Q: What does DFT (r2SCAN) give for BiRhS in P213 (at 300 K)?
A: The κ$_{ph}$ is 22 W/mK, the κ$_{lat}$ without phonon-isotope scattering is 22 W/mK, the κ$_{L}$ at 100 nm grain size is 6.1 W/mK, the lattice thermal diffusivity is 11 mm²/s, the volumetric heat capacity at constant volume is 1.95 MJ/(m³ K) and the anharmonic phonon linewidth as a percentage of phonon frequency (weighted by heat capacity) is 0.55.

Q: What does r2SCAN+rVV10 give for monoclinic BaP$_{2}$ in P2$_{1}$/c (T = 300 K)?
A: The a-axis lattice thermal conductivity is 0.83 W/mK, the lattice thermal conductivity κ$_{l}$ in the b direction is 0.78 W/mK and the κ$_{ph}$ ∥ c is 0.80 W/mK.

Q: What does DFT (r2SCAN) give for calciotantite (CaO$_{11}$Ta$_{4}$) (T = 600 K)?
A: The κ$_{ph}$ is 1.7 W/mK, the κ$_{lat}$ without phonon-isotope scattering is 1.7 W/mK, the κ$_{L}$ at 100 nm grain size is 1.6 W/mK, the lattice thermal diffusivity is 0.59 mm²/s, the volumetric heat capacity at constant volume is 2.95 MJ/(m³ K) and the anharmonic phonon linewidth as a percentage of phonon frequency (weighted by heat capacity) is 7.4.

Q: What does DFT (r2SCAN) give for hexagonal O$_{6}$Sb$_{2}$Sr in P6$_{3}$/mcm (T = 300 K)?
A: The a-axis lattice thermal conductivity is 14 W/mK, the lattice thermal conductivity κ$_{l}$ in the b direction is 14 W/mK and the κ$_{ph}$ ∥ c is 5.6 W/mK.